Simulation summary

According to Meep, on r2SCAN+U, CuPd4O5 in #66 (gap: HSE06, wavelength: 365, period: 100, width: 30, height: 150) has a wire-grid extinction ratio at 365 nm of 20.1 dB and a wire-grid transmittance at 365 nm of 66 %.

At the Meep, on r2SCAN level, ZrPd2 in #139 (gap: HSE06, wavelength: 365, period: 100, width: 30, height: 100) shows a wire-grid extinction ratio at 365 nm of 29.7 dB and a wire-grid transmittance at 365 nm of 72 %.